Calculated properties

Calculations on AuGaTeSe (I212121) with mBJ (remark: doubtful: the gap is so narrow that the bands may be inverted) yield a harmonic mean of the directional hole effective masses of 0.109 m₀.